Computed values

At the r2SCAN level, Ga3SbAs2 in Cmc21 shows a net moment of 0.00 μB/formula unit.
According to r2SCAN, LiRu2B2 in P4/mbm has a net moment of 0.00 μB/formula unit.
At the r2SCAN level, Nb8V2Re4O7 in P4/mmm shows a net moment of 0.00 μB/formula unit.
At the HSEsol level, LiFeS2O8 in C2/m (remark: another spin order may be lower) shows a net moment of 5.00 μB/formula unit.
According to LDA, UAuSb2 in P4/nmm (remark: not the ground state) has a net moment of 2.19 μB/formula unit.
At the HSE06 level, CuB2GeO6 in R-3 (remark: another spin order may be lower) shows a net moment of 1.0 μB/formula unit.
At the r2SCAN+U level, Hg2Mn2SF6 in Fd-3m shows a net moment of 0.00 μB/formula unit.
At the HSE06 level, Na2CdSe2 in Cc shows a net moment of 0.00 μB/formula unit.
According to r2SCAN+U+rVV10, Cs2RbMn3Cl9 in R-3m has a net moment of 0.00 μB/formula unit.
At the HSE06+D3 level, ZnGa2SiSb4 in P2221 shows a net moment of 0.00 μB/formula unit.
According to r2SCAN, CsCeCuS3 in Cmcm has a net moment of 0.00 μB/formula unit.
According to r2SCAN+rVV10, Zn3In2F8 in C2/m has a net moment of 0.00 μB/formula unit.
According to r2SCAN, PaRuSn in Pnma has a net moment of 0.00 μB/formula unit.
At the PBEsol level, Mn5Ni7 in Cmmm (remark: doubtful; another spin order may be lower) shows a net moment of 5.50 μB/formula unit.
At the r2SCAN level, Ta5Mn4Fe in P4/mmm shows a net moment of 0.76 μB/formula unit.
At the PBE level, SrCoSn in Pnma shows a net moment of 0.36 μB/formula unit.
At the r2SCAN level, CeAuAl in Pnma shows a net moment of 1.20 μB/formula unit.
According to WC, FeTi2S4 in Fd-3m has a net moment of 0.00 μB/formula unit.
At the r2SCAN level, ScCo2B2C in I4/mmm shows a net moment of 0.00 μB/formula unit.
At the r2SCAN level, Na2P3H in P-1 shows a net moment of 0.00 μB/formula unit.
According to r2SCAN, ScHf2Ir3 in P4/mmm has a net moment of 0.00 μB/formula unit.
At the r2SCAN level, Heusler compound Ru2CrSi shows a net moment of 0.00 μB/formula unit.
At the RPBE level, CeAg2Si2 in I4/mmm (remark: other calculations of this phase find no net moment) shows a net moment of 0.62 μB/formula unit.
At the r2SCAN level, tetragonal rhenium disilicide shows a net moment of 0.00 μB/formula unit.
At the r2SCAN level, Ni12Si3As in Im-3m shows a net moment of 0.00 μB/formula unit.
At the PBEsol+SOC level, Mn4S3Te in Cm (remark: not the ground state) shows a net moment of 19.75 μB/formula unit.
At the r2SCAN level, KHgAs in P4/nmm shows a net moment of 0.00 μB/formula unit.
According to optB88-vdW, Mn2FePt9 in P-3m1 (remark: another spin order may be lower) has a net moment of 12.68 μB/formula unit.
According to r2SCAN, inverse Heusler Fe2RuGe has a net moment of 5.42 μB/formula unit.
At the r2SCAN level, PrIr3Ga2 in P6/mmm (remark: 4f moments left out) shows a net moment of 0.00 μB/formula unit.
At the r2SCAN level, CuNi2GeO6 in R3 shows a net moment of 3.0 μB/formula unit.
According to r2SCAN+U+rVV10, sodium cuprate(III) in C2/m has a net moment of 0.00 μB/formula unit.